formula & symmetry & method & result \\
\hline
Cd$_3$Mg$_3$S$_5$Te & P3m1 & r²SCAN & conventional cell volume (12 atoms) 305.7 Å³ \\
trigonal Sm$_{2}$Mg$_{2}$NiCuBi$_{4}$ & P3m1, #156 & HSE06+D3 & conventional cell volume (10 atoms) 270.7 Å³ \\
EuTl$_2$ & P6$_3$/mmc & GGA-PBEsol & conventional cell volume (Z = 2) 171.1 Å³ \\
A15 GeV$_3$ & Pm-3n & MS2 & conventional cell volume (Z = 2) 105.9 Å³ \\
IrNiTa & P6$_3$/mmc & PET-OMat-S (machine-learned potential) & conventional cell volume 85.68 Å³; number of atoms in the cell 6 \\
pyrophanite (manganese titanate) & - & GGA-PBEsol & conventional cell volume (hexagonal axes) 313.8 Å³; number of atoms in the cell 30 \\
Co$_3$Ni$_3$Pt$_2$ & P4mm & GGA-PBEsol & conventional cell volume 93.45 Å³; number of formula units Z 1; volume per atom 11.68 Å³ \\
AsSc$_4$Se$_4$ & I4/m & r²SCAN & conventional cell volume (18 atoms) 404.5 Å³ \\